Computed values

Within DFT (r2SCAN), B2 ScIr (Pm-3m) is found to have a states at the Fermi level per eV per atom of its element (Sc 3d) of 0.069 and a states at the Fermi level per eV per atom of its element (Ir 5d) of 0.24.
G-phase Ni16Hf6Ge7 was studied in DFT (r2SCAN), where its states at the Fermi level per eV per atom of its element (Hf 5d) equals 0.57, its states at the Fermi level per eV per atom of its element (Ni 3d) equals 0.51, its states at the Fermi level per eV per atom of its element (Ge 4s) equals 0.027 and its states at the Fermi level per eV per atom of its element (Ge 4p) equals 0.28.
intermetallic Zr3Mn2Ga (P4/mmm) was studied in DFT (r2SCAN), where its states at the Fermi level per eV per atom of its element (Zr 4d) equals 0.77, its states at the Fermi level per eV per atom of its element (Mn 3d) equals 0.27, its states at the Fermi level per eV per atom of its element (Ga 4s) equals 0.015 and its states at the Fermi level per eV per atom of its element (Ga 4p) equals 0.12.
Within DFT (r2SCAN), the lanthanum palladium zinc silicide La2Pd3ZnSi4 (P-4m2) is found to have a states at the Fermi level per eV per atom of its element (La 5d) of 0.52, a states at the Fermi level per eV per atom of its element (La 4f) of 0.083, a states at the Fermi level per eV per atom of its element (Pd 4d) of 0.17, a states at the Fermi level per eV per atom of its element (Zn 3d) of 0.013 and a states at the Fermi level per eV per atom of its element (Si 3p) of 0.31.
Y3Zn2In2 (C2/m) was studied in DFT (r2SCAN), where its states at the Fermi level per eV per atom of its element (Y 4d) equals 0.97, its states at the Fermi level per eV per atom of its element (Zn 3d) equals 0.013, its states at the Fermi level per eV per atom of its element (In 5s) equals 0.025 and its states at the Fermi level per eV per atom of its element (In 5p) equals 0.39.
Within DFT (r2SCAN), Sc6AsS4 (Cmcm) is found to have a states at the Fermi level per eV per atom of its element (Sc 3d) of 0.98, a states at the Fermi level per eV per atom of its element (As 4s) of 0.008, a states at the Fermi level per eV per atom of its element (As 4p) of 0.054 and a states at the Fermi level per eV per atom of its element (S 3p) of 0.069.
the yttrium nickel rhodium silicide YNiRhSi2 (I-4m2) was studied in DFT (r2SCAN), where its states at the Fermi level per eV per atom of its element (Y 4d) equals 0.51, its states at the Fermi level per eV per atom of its element (Ni 3d) equals 0.58, its states at the Fermi level per eV per atom of its element (Rh 4d) equals 0.52 and its states at the Fermi level per eV per atom of its element (Si 3p) equals 0.24.
the yttrium zirconium nitride YZr3N4 (Pm-3m) was studied in DFT (r2SCAN), where its states at the Fermi level per eV per atom of its element (Y 4d) equals 0.25, its states at the Fermi level per eV per atom of its element (Zr 4d) equals 0.51 and its states at the Fermi level per eV per atom of its element (N 2p) equals 0.096.
the barium cobalt copper nitride Ba2CoCuN (P4/mmm) was studied in DFT (r2SCAN), where its states at the Fermi level per eV per atom of its element (Ba 5d) equals 0.65, its states at the Fermi level per eV per atom of its element (Co 3d) equals 0.39, its states at the Fermi level per eV per atom of its element (Cu 3d) equals 0.040 and its states at the Fermi level per eV per atom of its element (N 2p) equals 0.066.
Within DFT (r2SCAN), the cesium zinc rhodium fluoride Cs2Zn3RhF12 (R-3m) is found to have a states at the Fermi level per eV per atom of its element (Zn 3d) of 0.17, a states at the Fermi level per eV per atom of its element (Rh 4d) of 2.51 and a states at the Fermi level per eV per atom of its element (F 2p) of 0.15.
Ir2PtZn8 (Cmmm) was studied in DFT (r2SCAN), where its states at the Fermi level per eV per atom of its element (Ir 5d) equals 0.73, its states at the Fermi level per eV per atom of its element (Pt 5d) equals 0.19 and its states at the Fermi level per eV per atom of its element (Zn 3d) equals 0.010.
the cobalt zinc antimonide CoZnSb (F-43m) was studied in DFT (r2SCAN), where its states at the Fermi level per eV per atom of its element (Co 3d) equals 1.25, its states at the Fermi level per eV per atom of its element (Zn 3d) equals 0.020, its states at the Fermi level per eV per atom of its element (Sb 5s) equals 0.042 and its states at the Fermi level per eV per atom of its element (Sb 5p) equals 0.46.
CuCrTiS4 (Ima2) was studied in DFT (r2SCAN), where its states at the Fermi level per eV per atom of its element (Cu 3d) equals 0.029, its states at the Fermi level per eV per atom of its element (Cr 3d) equals 0.006, its states at the Fermi level per eV per atom of its element (Ti 3d) equals 0.075 and its states at the Fermi level per eV per atom of its element (S 3p) equals 0.019.
Within DFT (r2SCAN), intermetallic La4PdSn (P2_1/m) is found to have a states at the Fermi level per eV per atom of its element (La 5d) of 1.13, a states at the Fermi level per eV per atom of its element (La 4f) of 0.11, a states at the Fermi level per eV per atom of its element (Pd 4d) of 0.19, a states at the Fermi level per eV per atom of its element (Sn 5s) of 0.030 and a states at the Fermi level per eV per atom of its element (Sn 5p) of 0.28.
Within DFT (r2SCAN), the europium palladium antimonide EuPdSb (Pnma) is found to have a states at the Fermi level per eV per atom of its element (Eu 5d) of 0.33, a states at the Fermi level per eV per atom of its element (Eu 4f) of 1.24, a states at the Fermi level per eV per atom of its element (Pd 4d) of 0.32, a states at the Fermi level per eV per atom of its element (Sb 5s) of 0.026 and a states at the Fermi level per eV per atom of its element (Sb 5p) of 0.48.
intermetallic Ca2PdGa7 (P-4m2) was studied in DFT (r2SCAN), where its states at the Fermi level per eV per atom of its element (Ca 3d) equals 0.23, its states at the Fermi level per eV per atom of its element (Pd 4d) equals 0.23, its states at the Fermi level per eV per atom of its element (Ga 4s) equals 0.050 and its states at the Fermi level per eV per atom of its element (Ga 4p) equals 0.25.
Within DFT (r2SCAN), the uranium nickel antimonide UNiSb2 (P4/nmm) is found to have a states at the Fermi level per eV per atom of its element (U 6d) of 0.45, a states at the Fermi level per eV per atom of its element (U 5f) of 0.87, a states at the Fermi level per eV per atom of its element (Ni 3d) of 0.63, a states at the Fermi level per eV per atom of its element (Sb 5s) of 0.021 and a states at the Fermi level per eV per atom of its element (Sb 5p) of 0.29.
Within DFT (r2SCAN), intermetallic Ti2MoSn (Cmcm) is found to have a states at the Fermi level per eV per atom of its element (Ti 3d) of 0.51, a states at the Fermi level per eV per atom of its element (Mo 4d) of 0.19, a states at the Fermi level per eV per atom of its element (Sn 5s) of 0.006 and a states at the Fermi level per eV per atom of its element (Sn 5p) of 0.041.
Within r2SCAN+rVV10, Sn3AsTe2 (I4/mmm) is found to have a states at the Fermi level per eV per atom of its element (Sn 5s) of 0.21, a states at the Fermi level per eV per atom of its element (Sn 5p) of 0.23, a states at the Fermi level per eV per atom of its element (As 4s) of 0.032, a states at the Fermi level per eV per atom of its element (As 4p) of 0.71, a states at the Fermi level per eV per atom of its element (Te 5s) of 0.023 and a states at the Fermi level per eV per atom of its element (Te 5p) of 0.40.
Within r2SCAN+rVV10, the lanthanum yttrium arsenide La2YAs3 (I4/mmm) is found to have a states at the Fermi level per eV per atom of its element (La 5d) of 0.038, a states at the Fermi level per eV per atom of its element (La 4f) of 0.012, a states at the Fermi level per eV per atom of its element (Y 4d) of 0.029, a states at the Fermi level per eV per atom of its element (As 4s) of 0.00 and a states at the Fermi level per eV per atom of its element (As 4p) of 0.044.
Within DFT (r2SCAN), the lanthanum nickel gallium germanide La2Ni4Ga3Ge (P-4m2) is found to have a states at the Fermi level per eV per atom of its element (Ge 4p) of 0.31.
Zr3Pd4Ga4 (Immm) was studied in DFT (r2SCAN), where its states at the Fermi level per eV per atom of its element (Zr 4d) equals 1.07, its states at the Fermi level per eV per atom of its element (Pd 4d) equals 0.23, its states at the Fermi level per eV per atom of its element (Ga 4s) equals 0.030 and its states at the Fermi level per eV per atom of its element (Ga 4p) equals 0.30.
Within DFT (r2SCAN), intermetallic UNpFeIr (F-43m) is found to have a states at the Fermi level per eV per atom of its element (U 6d) of 0.055, a states at the Fermi level per eV per atom of its element (U 5f) of 0.38, a states at the Fermi level per eV per atom of its element (Np 6d) of 0.038, a states at the Fermi level per eV per atom of its element (Np 5f) of 1.08, a states at the Fermi level per eV per atom of its element (Fe 3d) of 0.15 and a states at the Fermi level per eV per atom of its element (Ir 5d) of 0.11.
intermetallic Mg6AgIn2 (P-62m) was studied in DFT (r2SCAN), where its states at the Fermi level per eV per atom of its element (Ag 4d) equals 0.020, its states at the Fermi level per eV per atom of its element (In 5s) equals 0.045 and its states at the Fermi level per eV per atom of its element (In 5p) equals 0.68.
Within DFT (r2SCAN), Y5Ru4In (P4/mmm) is found to have a states at the Fermi level per eV per atom of its element (Y 4d) of 0.40, a states at the Fermi level per eV per atom of its element (Ru 4d) of 0.48, a states at the Fermi level per eV per atom of its element (In 5s) of 0.025 and a states at the Fermi level per eV per atom of its element (In 5p) of 0.54.
intermetallic Ta2Rh9Zn (P4/mmm) was studied in DFT (r2SCAN), where its states at the Fermi level per eV per atom of its element (Ta 5d) equals 0.34, its states at the Fermi level per eV per atom of its element (Rh 4d) equals 0.69 and its states at the Fermi level per eV per atom of its element (Zn 3d) equals 0.028.
Within DFT (r2SCAN), intermetallic CrRh2Pt (I-4m2) is found to have a states at the Fermi level per eV per atom of its element (Cr 3d) of 1.06, a states at the Fermi level per eV per atom of its element (Rh 4d) of 1.45 and a states at the Fermi level per eV per atom of its element (Pt 5d) of 0.75.
intermetallic MnFe3Al2 (Cmmm) was studied in DFT (r2SCAN), where its states at the Fermi level per eV per atom of its element (Mn 3d) equals 0.49, its states at the Fermi level per eV per atom of its element (Fe 3d) equals 0.55 and its states at the Fermi level per eV per atom of its element (Al 3p) equals 0.20.
Within DFT (r2SCAN), the lanthanum nickel phosphide LaNi3P2 (C2/m) is found to have a states at the Fermi level per eV per atom of its element (La 5d) of 0.60, a states at the Fermi level per eV per atom of its element (La 4f) of 0.098, a states at the Fermi level per eV per atom of its element (Ni 3d) of 0.90 and a states at the Fermi level per eV per atom of its element (P 3p) of 0.41.
Within DFT (r2SCAN), the lanthanum manganese silver germanide LaMnAgGe2 (I-4m2) is found to have a states at the Fermi level per eV per atom of its element (La 5d) of 0.57, a states at the Fermi level per eV per atom of its element (La 4f) of 0.085, a states at the Fermi level per eV per atom of its element (Mn 3d) of 0.47, a states at the Fermi level per eV per atom of its element (Ag 4d) of 0.074, a states at the Fermi level per eV per atom of its element (Ge 4s) of 0.034 and a states at the Fermi level per eV per atom of its element (Ge 4p) of 0.23.
intermetallic MgIr (Cmmm) was studied in DFT (r2SCAN), where its states at the Fermi level per eV per atom of its element (Ir 5d) equals 0.37.
Within DFT (r2SCAN), Sc6ON5 (C2/m) is found to have a states at the Fermi level per eV per atom of its element (Sc 3d) of 0.23, a states at the Fermi level per eV per atom of its element (O 2p) of 0.026 and a states at the Fermi level per eV per atom of its element (N 2p) of 0.033.